* LuB<sub>4</sub> (lutetium tetraboride) in No. 127: DFT-r2SCAN volume of the conventional unit cell 195.0 Å³, number of formula units Z 4
* MnGaAl<sub>2</sub> in No. 139: DFT-HSE06 (remark: doubtful) volume of the conventional unit cell (Z = 2) 127.7 Å³
* LaAuNiZn in R3m: TM volume of the conventional unit cell (hexagonal axes) 237.0 Å³, number of atoms in the cell 12, volume per atom 19.75 Å³
* RuRh in R-3m: DFT (LDA) volume of the conventional unit cell (hexagonal axes) 78.91 Å³, number of atoms in the cell 6, volume per atom 13.15 Å³
* C<sub>5</sub>H<sub>5</sub>FIN in No. 11: r²SCAN+D3(BJ) volume of the conventional unit cell (Z = 2) 352.9 Å³
* MgYCuP<sub>2</sub> in No. 156: DFT-PBEsol volume of the conventional unit cell (Z = 1) 91.91 Å³
* Ti<sub>4</sub>VN<sub>5</sub> in No. 166: MACE-MPA-0 (machine-learned potential) volume of the conventional unit cell (hexagonal axes, Z = 3) 280.2 Å³, volume per atom 9.341 Å³
* AuAlS2 in I-42d: DFT-HSE06 volume of the conventional unit cell (Z = 4) 333.3 Å³
* Na<sub>3</sub>ScNp<sub>2</sub>Se<sub>6</sub> in No. 12: r²SCAN+rVV10 volume of the conventional unit cell 607.2 Å³, number of atoms in the cell 24, volume per atom 25.30 Å³
* Ta<sub>3</sub>NbZn<sub>4</sub> in No. 107: mBEEF volume of the conventional unit cell 262.9 Å³, number of formula units Z 2
* CaAl<sub>2</sub>Bi<sub>2</sub> in No. 166: DFT (LDA) volume of the conventional unit cell (hexagonal axes, 15 atoms) 433.3 Å³
* LiAgMn<sub>2</sub>Zr<sub>2</sub>S<sub>8</sub> in No. 44: MACE-MPA-0 (machine-learned potential) (remark: not the ground state) volume of the conventional unit cell 587.1 Å³, number of atoms in the cell 28